First-principles data

Crystal & Space group & Theory & Permittivity at 633 nm (ε1) & Permittivity at 633 nm (ε2) \\
\hline
Ga₃InMg₃ & No. 12 & DFT (r2SCAN) & -14 & 39 \\